| Formula | Space group | measured | Functional | Result |
|---|---|---|---|---|
| Sr2MnPtO6 | I4/m | - | DFT-HSE06 | magnitude of the largest Mn magnetic moment within atomic spheres 2.69 μB |
| MnAg3I2F6 | C2/m | - | DFT-HSE06 | magnitude of the largest Mn magnetic moment within atomic spheres 2.56 μB; magnitude of the largest I magnetic moment within atomic spheres 0.22 μB |
| Fe3(PO4)2·4H2O | P21/c | ordered moment 4.6 μB (for Fe, neutron diffraction) | DFT-HSE06 | magnitude of the largest Fe magnetic moment within atomic spheres 3.48 μB |
| Mo2MgLa4O12 | P-1 | - | DFT-HSE06 | magnitude of the largest Mo magnetic moment within atomic spheres 0.48 μB |
| Ti3FeBi5O15 | P2_1 | - | DFT-HSE06 | magnitude of the largest Fe magnetic moment within atomic spheres 3.98 μB; magnitude of the largest O magnetic moment within atomic spheres 0.13 μB |